Calculated properties

scandium gallium oxide ScGaO₃ [P6₃cm]
functional: DFT-r2SCAN
energy of formation: -2.97 eV per atom

Ba₃CaN₂O [P4/mmm]
functional: OFR2
remark: doubtful: it includes the strain energy of another functional's geometry
energy of formation: -1.05 eV per atom

ScTiBe2Ge2 [P-3m1]
functional: DFT-r2SCAN
energy of formation: -0.55 eV per atom

Sc-Ta-Au compound Sc₃Ta₃Au₄ [P4/mmm]
functional: DFT-PBEsol
energy of formation: -0.51 eV per atom

Mg-Pd-Au compound Mg₂Pd₉Au [P4/mmm]
functional: DFT-r2SCAN
energy of formation: -0.34 eV per atom

Ga₅Al₄SbAs₈ [Imm2]
functional: DFT-HSE06
energy of formation: -0.49 eV per atom

Fe-Ir-Al compound Fe₅IrAl₆ [Cmmm]
functional: DFT-r2SCAN
energy of formation: -0.36 eV per atom

barium magnesium indium nitride BaMg₂In₂N₄ [P6₃/mmc]
functional: DFT-r2SCAN
energy of formation: -0.43 eV per atom

rubidium calcium copper hydride RbCaCuH₄ [P2₁/m]
functional: DFT-r2SCAN
energy of formation: -0.42 eV per atom

Y-Co-Zn compound YCo₉Zn₂ [P4/mbm]
functional: DFT-r2SCAN
energy of formation: -0.05 eV per atom

Sr₂Ag₄AlPbGe₂ [C2]
functional: DFT-r2SCAN
energy of formation: -0.32 eV per atom

SnGe₃Te₄ [Pmmm]
functional: DFT-r2SCAN
energy of formation: -0.05 eV per atom

NaKInGaF6 [F-43m]
functional: PET-MAD-S 1.6 (machine-learned potential)
energy of formation: -2.82 eV per atom

Al₅InGa₂Te₂Se₆ [Pm]
functional: r2SCAN+D3(BJ)
remark: doubtful: it includes the strain energy of another functional's geometry
energy of formation: -0.64 eV per atom

scandium zinc carbide Sc₃ZnC [P6₃/m]
functional: MACE-MPA-0 (machine-learned potential)
remark: doubtful
energy of formation: -0.39 eV per atom

terbium iron boride TbFe₂B₂ [I4/mmm], NSP calculation
functional: DFT-r2SCAN
energy of formation: -0.28 eV per atom

BeMgGe₂P₄ [I4̄]
functional: DFT-PBEsol
energy of formation: -0.25 eV per atom

Co-Pd-Pt compound Co₂PdPt [P4/nmm]
functional: DFT-r2SCAN
energy of formation: -0.07 eV per atom

lithium scandium iodide LiScI₄ [C2/m], two-dimensional crystal, 1 layer thick
functional: DFT (LDA)
remark: doubtful: it includes the strain energy of another functional's geometry
energy of formation: -1.54 eV per atom

BaAl5 [P6/mmm]
functional: DFT-r2SCAN
energy of formation: -0.16 eV per atom

HfOs [Pm-3m]
functional: DFT-r2SCAN
energy of formation: -0.77 eV per atom
measured: formation enthalpy -93.4 kJ/mol

La(TeO₃)Cl [Pnma]
functional: DFT-r2SCAN
energy of formation: -2.32 eV per atom

indium aluminum antimonide InAl₃Sb₄ [P4̄3m]
functional: r2SCAN+rVV10
energy of formation: -0.22 eV per atom

NbS2Br2 [C2/m]
functional: r2SCAN+rVV10
energy of formation: -1.01 eV per atom

AcPdSi3 [I4mm]
functional: DFT-r2SCAN
energy of formation: -0.68 eV per atom

Ba₄Cu₃O₆F₂ [I4/mmm]
functional: r2SCAN+U
energy of formation: -2.29 eV per atom

Al₅GeP₄ [R3m]
functional: DFT-r2SCAN
energy of formation: -0.54 eV per atom

cesium cadmium hydride Cs₂CdH₄ [I4/mmm]
functional: PET-MAD-S 1.6+D3(BJ) (machine-learned potential)
energy of formation: -0.18 eV per atom

K4CdPu3O12 [Im-3m]
functional: DFT-r2SCAN
energy of formation: -2.43 eV per atom

potassium silver palladium fluoride K₂AgPdF₆ [Fm3̄m]
functional: DFT-r2SCAN
energy of formation: -2.11 eV per atom

Ba-Pd-Sn-Bi compound Ba₂Pd₄SnBi₃ [P4̄m2]
functional: r2SCAN+rVV10
energy of formation: -0.71 eV per atom

barium manganese tungsten oxide BaMnWO₆ [P312]
functional: r2SCAN+U
energy of formation: -2.45 eV per atom